Computed values

[RPA@PBEsol] CoNi3Al2 (space group P2/m) (remark: doubtful: it includes the strain energy of another functional's geometry): heat of formation = -0.37 eV atom⁻¹
[SevenNet-l3i5 (machine-learned potential)] hexagonal Ba2 Mg6 Sn3 (space group P-62m, #189) (remark: without LO-TO splitting): highest optical phonon frequency at Γ = 232 1/cm
[rVV10] monoclinic Pt1 Te5 (space group P2/m, #10), (100)-oriented surface, 15.3 Å film (remark: doubtful): density of states within about 0.2 eV of the Fermi energy = 0.522 states/eV per atom
[r2SCAN] hexagonal Ba1 Cu1 Ge1 (space group P-6m2, #187): unscreened Drude plasma energy = 4.19 eV, smallest principal value of unscreened ħω_p = 1.39 eV, energy of the lowest plasmon mode = 2.79 eV, width Δ(ħω) of the transparency band above the plasmon = 0.00 eV, plasmonic quality factor −ε_1/ε_2 at 633 nm = 0.81, solar absorptance α_s (opaque) = 43 %